Computed values

Li9NS3 (Pm-3m)
functional: DFT-r2SCAN
bulk modulus: 50 GPa

hexagonal TiMnGaC (P-6m2)
functional: MACE-MPA-0 (machine-learned potential)
bulk modulus: 136 GPa

tetragonal MnPt₁₂In₃ (P4/mmm)
functional: DFT-r2SCAN
bulk modulus: 220 GPa

SrIrPdSn2 (P4/nmm)
functional: DFT-r2SCAN
bulk modulus: 95 GPa